DFT results

- SrS₂ (space group Immm, no. 71): DFT (r2SCAN) volume 26.8 Å³ per atom
- Co₂IrNb (space group P4/mmm, no. 123): PET-OMat-S (machine-learned potential) volume 13.2 Å³ per atom